Formula, Space group, Method, Result
Ag6BiF12, #2, DFT (r2SCAN), EFG Vzz (Bi) 7.91 ×10²¹ V/m²; Bi quadrupolar asymmetry parameter ηQ 0.96; absolute value of the nuclear quadrupole coupling constant of bismuth 80.7 MHz; highest pure quadrupole resonance frequency of bismuth 12.4 MHz
In3Sc3Zr2, #71, DFT (r2SCAN), EFG Vzz (Zr) 0.94 ×10²¹ V/m²; Zr quadrupolar asymmetry parameter ηQ 0.58; absolute value of the nuclear quadrupole coupling constant of zirconium 3.98 MHz; highest pure quadrupole resonance frequency of zirconium 1.13 MHz
As4Ca2MnPd3, #115, DFT (r2SCAN), EFG Vzz (Ca) 0.99 ×10²¹ V/m²; Ca quadrupolar asymmetry parameter ηQ 0.04; absolute value of the nuclear quadrupole coupling constant of calcium 0.972 MHz; highest pure quadrupole resonance frequency of calcium 0.208 MHz; EFG Vzz (Mn) 0.22 ×10²¹ V/m²; Mn quadrupolar asymmetry parameter ηQ 0.38
C13H7Cl2F4Hg2NO2, #4, r2SCAN+rVV10, EFG Vzz (N) -2.48 ×10²¹ V/m²; N quadrupolar asymmetry parameter ηQ 0.03; absolute value of the nuclear quadrupole coupling constant of nitrogen 1.22 MHz; highest pure quadrupole resonance frequency of nitrogen 0.927 MHz
CsKTe5, Cm, r2SCAN+rVV10, EFG Vzz (Cs) -4.45 ×10²¹ V/m²; Cs quadrupolar asymmetry parameter ηQ 0.24; absolute value of the nuclear quadrupole coupling constant of cesium 0.369 MHz; highest pure quadrupole resonance frequency of cesium 0.079 MHz; EFG Vzz (K) -0.72 ×10²¹ V/m²; K quadrupolar asymmetry parameter ηQ 0.21
alpha-Si2W, -, DFT (r2SCAN), EFG Vzz (W) -17.8 ×10²¹ V/m²; W quadrupolar asymmetry parameter ηQ 0.00; EFG Vzz (Si) -1.00 ×10²¹ V/m²; Si quadrupolar asymmetry parameter ηQ 0.00
C11H11ClN2Sn, #2, r2SCAN+rVV10, EFG Vzz (Sn) -29.7 ×10²¹ V/m²; Sn quadrupolar asymmetry parameter ηQ 0.19; EFG Vzz (Cl) 11.1 ×10²¹ V/m²; Cl quadrupolar asymmetry parameter ηQ 0.15; absolute value of the nuclear quadrupole coupling constant of chlorine 21.9 MHz; highest pure quadrupole resonance frequency of chlorine 11.0 MHz
PtSbSc2, #38, DFT (r2SCAN), EFG Vzz (Sb) -8.65 ×10²¹ V/m²; Sb quadrupolar asymmetry parameter ηQ 0.64; absolute value of the nuclear quadrupole coupling constant of antimony 114 MHz; highest pure quadrupole resonance frequency of antimony 31.9 MHz
MoNiV, #129, DFT (r2SCAN), EFG Vzz (V) -0.31 ×10²¹ V/m²; V quadrupolar asymmetry parameter ηQ 0.00; absolute value of the nuclear quadrupole coupling constant of vanadium 0.392 MHz; highest pure quadrupole resonance frequency of vanadium 0.084 MHz; EFG Vzz (Mo) 0.61 ×10²¹ V/m²; Mo quadrupolar asymmetry parameter ηQ 0.00
Li2O7P2Pd, #74, DFT (r2SCAN), EFG Vzz (Li) 0.181 ×10²¹ V/m²; Li quadrupolar asymmetry parameter ηQ 0.39; absolute value of the nuclear quadrupole coupling constant of lithium 0.175 MHz; highest pure quadrupole resonance frequency of lithium 0.090 MHz; EFG Vzz (P) 4.82 ×10²¹ V/m²; P quadrupolar asymmetry parameter ηQ 0.66
Cr2AgAu9, P4/mmm, DFT (r2SCAN), EFG Vzz (Cr) -0.15 ×10²¹ V/m²; Cr quadrupolar asymmetry parameter ηQ 0.00; absolute value of the nuclear quadrupole coupling constant of chromium 0.530 MHz; highest pure quadrupole resonance frequency of chromium 0.265 MHz; EFG Vzz (Ag) 0.33 ×10²¹ V/m²; Ag quadrupolar asymmetry parameter ηQ 0.00
Al8CeMn4, #139, DFT (r2SCAN), EFG Vzz (Mn) -3.24 ×10²¹ V/m²; Mn quadrupolar asymmetry parameter ηQ 0.74; absolute value of the nuclear quadrupole coupling constant of manganese 25.8 MHz; highest pure quadrupole resonance frequency of manganese 7.13 MHz